First-principles data

Task: estimate the HSE06 hybrid DFT result for K3RbGe2As4 (Cm).
Answer: mean distance from Rb to its 10 nearest neighbours 3.664 Å and mean distance from K to its 10 nearest neighbours 3.635 Å